{"compound": "rhombohedral ScWN3", "space_group": "R3c", "method": "r²SCAN", "magnetic moment per formula unit [μB]": 0.00}
{"compound": "Ba2MnOF6", "space_group": "Cc", "method": "PBE+U", "remark": "another spin order may be lower", "magnetic moment per formula unit [μB]": 3.0}
{"compound": "La3BiTe2", "space_group": "Cmmm", "method": "r²SCAN", "magnetic moment per formula unit [μB]": 0.00}
{"compound": "tetragonal Li4SrN2", "space_group": "P42/mnm", "method": "r²SCAN", "magnetic moment per formula unit [μB]": 0.00}
{"compound": "orthorhombic LaRu2Al10", "space_group": "Cmcm", "method": "r²SCAN", "magnetic moment per formula unit [μB]": 0.00}
{"compound": "tetragonal NaMg2Hf2Ta11", "space_group": "P4/mmm", "method": "r²SCAN", "magnetic moment per formula unit [μB]": 0.00}
{"compound": "tetragonal VO", "space_group": "I-4m2", "method": "HSE", "magnetic moment per formula unit [μB]": 0.00}
{"compound": "Mn3Al", "space_group": "Fm-3m", "method": "TPSS", "remark": "not the ground state", "magnetic moment per formula unit [μB]": 3.97}
{"compound": "tetragonal BaInO2Cl", "space_group": "P4mm", "method": "r2SCAN+rVV10", "magnetic moment per formula unit [μB]": 0.00}
{"compound": "trigonal MnFe2Ni9", "space_group": "P-3m1", "method": "revPBE", "magnetic moment per formula unit [μB]": 14.46}
{"compound": "monoclinic Fe2Mn3Ni", "space_group": "C2/m", "method": "rVV10", "remark": "not the ground state; doubtful", "magnetic moment per formula unit [μB]": 1.73}
{"compound": "monoclinic Mn2W5", "space_group": "C2/m", "method": "GGA-PBEsol", "remark": "another spin order may be lower", "magnetic moment per formula unit [μB]": 1.81}